BaNiSn₃ in No. 31 by DFT (r2SCAN) => mean Bader basin volume (Ba) 27.6 Å³, mean Bader basin volume (Ni) 17.5 Å³, mean Bader basin volume (Sn) 30.4 Å³
Mg₂RhSi₃ in No. 194 by DFT (r2SCAN) => mean Bader basin volume (Mg) 5.8 Å³, mean Bader basin volume (Rh) 24.3 Å³, mean Bader basin volume (Si) 20.1 Å³
BaZr₄(AsO₄)₆ in No. 148 by DFT (r2SCAN) => mean Bader basin volume (Ba) 26.7 Å³, mean Bader basin volume (Zr) 10.1 Å³, mean Bader basin volume (As) 7.7 Å³, mean Bader basin volume (O) 17.4 Å³
Zr₆Pd₅Au in No. 12 by DFT (r2SCAN) => mean Bader basin volume (Zr) 14.8 Å³, mean Bader basin volume (Pd) 21.7 Å³, mean Bader basin volume (Au) 24.1 Å³
C₁₀H₁₀Cd₂N₄O₁₀ in No. 14 by r2SCAN+rVV10 => mean Bader basin volume (Cd) 15.5 Å³, mean Bader basin volume (C) 7.3 Å³, mean Bader basin volume (O) 16.2 Å³, mean Bader basin volume (N) 13.1 Å³, mean Bader basin volume (H) 3.3 Å³
K₂TlRh₃F₁₂ in No. 166 by DFT (r2SCAN) => mean Bader basin volume (K) 22.9 Å³, mean Bader basin volume (Tl) 26.0 Å³, mean Bader basin volume (Rh) 12.1 Å³, mean Bader basin volume (F) 14.7 Å³
Mg₂Al₃CrS₈ in No. 166 by DFT (r2SCAN) => mean Bader basin volume (Mg) 6.3 Å³, mean Bader basin volume (Al) 4.7 Å³, mean Bader basin volume (Cr) 9.9 Å³, mean Bader basin volume (S) 28.4 Å³
Rb3MgCd2Br9 in P-3m1 by r2SCAN+rVV10 => mean Bader basin volume (Rb) 30.6 Å³, mean Bader basin volume (Mg) 5.8 Å³, mean Bader basin volume (Cd) 16.2 Å³, mean Bader basin volume (Br) 38.2 Å³
Na₃LaU₂Se₆ in No. 12 by r2SCAN+rVV10 => mean Bader basin volume (Na) 9.7 Å³, mean Bader basin volume (La) 22.0 Å³, mean Bader basin volume (U) 22.6 Å³, mean Bader basin volume (Se) 38.1 Å³